[r2SCAN] interfacial Ge_Si in the graded model of SiO2 on Si(001), 1.69×10¹⁴ per cm² (remark: energies inside the oxide are probably several eV too high; an idealized interface; this method failed its lab check): energy change on moving the impurity from the main interface site to a substitutional site in the silicon interior = 0.07 eV, E(Si site, 6th atomic layer of Si) − E(main interface site) = 0.07 eV, E_rel (substitutional, Si atomic layer 3, main interface site = 0) = 0.05 eV, energy with respect to the main interfacial site when replacing Si in the first atomic layer of silicon = 0.84 eV, energy for Si-site substitution in the second atomic layer of Si with respect to the main interfacial site = 0.00 eV, substitutional impurity energy on the silicon site in the bulk region of SiO2, referenced to the principal interface site = 3.92 eV
[r2SCAN] palladium contact on GaAs, Pd(001)/GaAs(001), with beryllium on the gallium site at the interface, 1.56×10¹⁴ per cm² (remark: a nearly equal site gives another shift; a lone dopant may differ; an idealized interface; this method failed its lab check on Si and Ge): substitutional impurity energy on the gallium site in the bulk region of GaAs, referenced to the principal interface site = 0.46 eV, E(Ga site, 7th GaAs atomic layer) − E(main interface site) = 0.33 eV, energy on the Ga site in the third GaAs atomic layer relative to the main interface site = 0.00 eV, energy on the Ga site in the first atomic layer of GaAs relative to the main interface site = 0.00 eV
[r2SCAN] interstitial F at the Si0.5Ge0.5/Si(001) interface, 1.69×10¹⁴ per cm² (remark: the alloy is an ordered stand-in): interstitial site energy in the bulk-like region of Si, referenced to the main interfacial site = 0.03 eV, E(interstitial at interface) − E(main interface site) = 0.00 eV, energy of an interstitial in bulk Si0.5Ge0.5 relative to the main interface site = -0.03 eV
[HSE06] In_Si substitutional impurity at the NiSi(010)∥Si(001) interface, 1.69×10¹⁴ per cm² (remark: an idealized interface; the same calculation in r2SCAN failed its lab check): energy change on moving the impurity from the main interface site to a substitutional site in the silicon interior = 1.24 eV, E_rel (substitutional, Si atomic layer 3, main interface site = 0) = 0.83 eV, energy with respect to the main interfacial site when replacing Si in the first atomic layer of silicon = 0.00 eV, substitutional impurity energy on the silicon site in the bulk region of NiSi, referenced to the principal interface site = 0.52 eV
[HSE06] As in place of Ge or Si at the interface of Si on Si0.75Ge0.25(001), 1.66×10¹⁴ per cm² (remark: the alloy is an ordered stand-in): substitutional impurity energy on the germanium site in the bulk region of Si0.75Ge0.25, referenced to the principal interface site = 0.00 eV, E(Ge site, 2nd Si0.75Ge0.25 atomic layer) − E(main interface site) = 0.01 eV, energy for Si-site substitution in the second atomic layer of Si with respect to the main interfacial site = 0.00 eV, energy change on moving the impurity from the main interface site to a substitutional site in the silicon interior = 0.01 eV